With DFT (LDA), we obtain for RbAlHf2S5O (Amm2) a cell volume (20 atoms) of 432.9 Å³ and a volume per atom of 21.65 Å³.